First-principles data

1. LaTaO4 (P-4m2): DFT (r2SCAN) volume of the conventional unit cell 75.19 Å³, number of atoms in the cell 6, volume per atom 12.53 Å³
2. W₂GeSi₃ (#38): DFT (PBEsol) unit cell volume 164.9 Å³, number of formula units Z 2